Simulation summary

Formula	Space group	System	Method	Remark	Result
rhombohedral Bi2SrLi2Na2	R-3m	-	r²SCAN shifted to the HSE06 gap with spin–orbit coupling	-	real part of the refractive index at 589 nm with the electric field perpendicular to c 4.11; index of refraction along c at a wavelength of 589 nm 3.97
orthorhombic AlWB	Cmcm	-	r²SCAN	-	RMS atomic displacement (W, a axis, 298 K) 0.045 Å; rms displacement of W along the b axis at 298 K 0.047 Å; r.m.s. amplitude of thermal vibration of W along the c-axis at T = 298 K 0.044 Å; RMS atomic displacement (Al, a axis, 298 K) 0.066 Å; rms displacement of Al along the b axis at 298 K 0.059 Å; r.m.s. amplitude of thermal vibration of Al along the c-axis at T = 298 K 0.067 Å
SmAsO4	I41/amd	-	r²SCAN	-	conduction-band Fröhlich electron–phonon coupling constant 2.01; binding energy of the electron polaron 124 meV; electron-polaron mass m_pol 0.69 m₀; average energy of the polar longitudinal-optic modes 60 meV
monoclinic C2H3K2O5P	P21/c	at 300 K	r²SCAN+rVV10	-	median heat-carrier speed 2.4 km s⁻¹
cubic Cu2LuMg	Fm-3m	-	GGA-PBEsol	-	C44 38.08 GPa; Poisson's ratio from the Hill-averaged bulk and shear moduli 0.330; longitudinal sound velocity vl (polycrystalline) 3.954 km s⁻¹; polycrystalline transverse sound velocity 1.991 km s⁻¹; Debye temperature from elastic constants 259.3 K
orthorhombic ordered Si0.5Ge0.5	Iba2	-	GGA-PBEsol	metallic, and in good metals electrons carry most of the heat; the lattice part leaves out scattering by electrons, so may be too high	lowest zone-center optical phonon frequency (negative if imaginary) 94.86 1/cm; average κL at 300 K 7.540 W/(m·K); isotropic average of the lattice thermal conductivity tensor at 300 K in the absence of isotopic disorder 7.871 W/(m·K)
HfMoSi	Pnma	-	r²SCAN	-	elastic tensor component C44 134 GPa; elastic tensor component C55 112 GPa; elastic tensor component C66 147 GPa
monoclinic Cu4Ag3Ni	P2/m	-	EAM (force field)	without LO-TO splitting	highest-frequency Γ mode without LO–TO splitting 230 1/cm
Y2PtSb	Amm2	-	r²SCAN+rVV10	-	Fermi-level DOS projected onto Y 4d orbitals (per eV per Y atom) 0.52; Fermi-level DOS projected onto Pt 5d orbitals (per eV per Pt atom) 0.12; Fermi-level DOS projected onto Sb 5s orbitals (per eV per Sb atom) 0.005; Fermi-level DOS projected onto Sb 5p orbitals (per eV per Sb atom) 0.071
rhombohedral In4B6O15	R3	mobile holes (h⁺)	r²SCAN with spin–orbit coupling	-	Seebeck coefficient at 600 K and a carrier concentration of 1e+18 cm⁻³ 736 μV/K; Seebeck coefficient at 600 K and a carrier concentration of 1e+19 cm⁻³ 538 μV/K; Seebeck coefficient at 600 K and a carrier concentration of 1e+20 cm⁻³ 339 μV/K; Seebeck coefficient at 600 K and a carrier concentration of 1e+21 cm⁻³ 136 μV/K
monoclinic Pt7Rh3	C2/m	-	r²SCAN	-	formation energy -0.02 eV/atom
UCo2Si2	I4/mmm	-	r²SCAN	-	interband contribution to ε2 at 0.5 eV 32; interband contribution to ε2 at 0.75 eV 23; interband contribution to ε2 at 1 eV 20; interband contribution to ε2 at 1.25 eV 26; interband contribution to ε2 at 1.5 eV 21; interband contribution to ε2 at 2 eV 17
rhombohedral ZnRh4HfSc2	R-3m	-	r²SCAN	-	Fermi-level DOS projected onto Sc 3d orbitals (per eV per Sc atom) 0.23; Fermi-level DOS projected onto Hf 5d orbitals (per eV per Hf atom) 0.28; Fermi-level DOS projected onto Rh 4d orbitals (per eV per Rh atom) 0.14; Fermi-level DOS projected onto Zn 3d orbitals (per eV per Zn atom) 0.005
tetragonal Sn3NiBa	I4mm	-	r²SCAN	-	energy of the highest-frequency phonon mode 24 meV
K2Pu2ZrSe6	C2/m	-	HSE	-	calculated Eg (direct) 2.07 eV
Mn3Pt5	Cmmm	-	r²SCAN	-	ρλ product along the least favorable axis 17.4 ×10⁻¹⁶ Ω m²; spin polarisation of the current 30 %